Calculated properties

With optB88-vdW, we obtain for SnTiSe2Te2 (space group P2/m) a DOS within ~0.2 eV of E_F of 0.395 states/eV per atom. With BEEF-vdW, we obtain for IrMoSi (space group Imma, #74) (constrained to the MoIrAl lattice) a DOS within ~0.2 eV of E_F of 0.601 states/eV per atom. With optB88-vdW, we obtain for NaCl-type HgSe (3 GPa) a DOS within ~0.2 eV of E_F of 0.537 states/eV per atom and a Fermi-surface average of v_F of 6.625 10⁵ m/s. Calculations on InZn2Ca2 (space group Immm, #71) with r2SCAN+SOC yield a DOS within ~0.2 eV of E_F of 0.431 states/eV per atom. Calculations on Ti4SiCN2 (space group Pmm2, #25) (constrained to the Mo4SiCN2 lattice) with HISS yield a DOS within ~0.2 eV of E_F of 0.344 states/eV per atom. With r2SCAN+SOC, we obtain for Mo2NbC2 (space group R-3m, #166) a DOS within ~0.2 eV of E_F of 0.499 states/eV per atom. Calculations on BSb (space group R-3m) with TASK yield a DOS within ~0.2 eV of E_F of 0.026 states/eV per atom. With rVV10, we obtain for VZrB4 (space group P6/mmm, #191) (constrained to the TaVB4 lattice) a DOS within ~0.2 eV of E_F of 0.300 states/eV per atom. With TPSS, we obtain for Sn4MgS5 (space group R-3m) (on the lattice of Pb4MgS5) a DOS within ~0.2 eV of E_F of 0.024 states/eV per atom. With DFT (PBEsol), we obtain for Ni2B (space group P63/mmc, #194) a DOS within ~0.2 eV of E_F of 0.631 states/eV per atom, a Hill shear modulus of 67.27 GPa, a VRH Young's modulus of 183.8 GPa, a C11 of 276.5 GPa, a C12 of 179.0 GPa and a C13 of 200.0 GPa. With MS0, we obtain for Co3Ag4Cu (space group P2/m) a DOS within ~0.2 eV of E_F of 0.388 states/eV per atom, a spin polarisation in the vicinity of the Fermi level of -31.53 % and a highest spin magnetic moment among all atomic sites of 2.136 μB. Calculations on a 2D sheet of SnNi2Te2 (space group P63/mmc, #194) (2 monolayers) with rev-vdW-DF2 yield a DOS within ~0.2 eV of E_F of 0.633 states/eV per atom.